Simulation summary

Within LAK, LaIrSiC (P4/nmm) is found to have a volume of the unit cell of 141.4 Å³ and a number of atoms in the cell of 8.

Within DFT-PBE, antiperovskite Fe3PdN is found to have a volume of the conventional unit cell of 57.43 Å³ and a number of atoms in the cell of 5.

Within PET-OMat-S (machine-learned potential), TiNi2 (Fmmm) is found to have a cell volume (Z = 4) of 149.3 Å³.

Within SCAN+rVV10, Hg2WMoN4 (P-6m2) is found to have a cell volume V of 102.6 Å³ and a number of atoms in the cell of 8.

CaCu2O2 (I4_1/amd) was studied in rigid-ion Morse (force field) (remark: doubtful: it relaxed to a cell whose proportions differ from the given one's by over 8%), where its unit cell volume equals 228.3 Å³ and its number of formula units Z equals 4.

Cu2TiSe2Te (Imm2) was studied in DFT-PBEsol, where its volume of the unit cell (12 atoms) equals 273.1 Å³.

Within DFT (LDA), rock-salt ZrC is found to have a volume of the conventional unit cell of 100.0 Å³ and a number of formula units Z of 4.

Within PBE+U, GdPtGe (Pnma) is found to have a unit cell volume of 242.3 Å³ and a number of formula units Z of 4.